Computed values

According to r²SCAN, SrAu<sub>4</sub>Zn<sub>2</sub>Al [R-3m] has a ρλ along the worst axis of 26.3 ×10⁻¹⁶ Ω m². At the r²SCAN level, Mg<sub>5</sub>In<sub>3</sub> [Cmmm] shows a ρλ along the worst axis of 11.3 ×10⁻¹⁶ Ω m². According to r²SCAN, Ca2Ag3Zn5 [P-4m2] has a ρλ along the worst axis of 23.5 ×10⁻¹⁶ Ω m². At the r²SCAN level, Nb<sub>2</sub>Mn<sub>3</sub>Fe [P6<sub>3</sub>/mmc] shows a ρλ along the worst axis of 26.0 ×10⁻¹⁶ Ω m².